{"compound": "Mg3ZnSe4", "space_group": "P-43m", "method": "Boltzmann equation in r2SCAN+rVV10", "ratio of the best direction's lattice thermal conductivity to the worst's at 300 K by the Boltzmann equation in r2SCAN": 1.00, "lattice thermal conductivity in its worst direction at 300 K by the Boltzmann equation in r2SCAN [W/(m K)]": 15.57, "mean width of the phonons, as a share of their frequency, in r2SCAN with dispersion forces at 300 K [%]": 0.7, "mean lattice thermal conductivity at 300 K by the Boltzmann equation in r2SCAN [W/(m K)]": 15.57}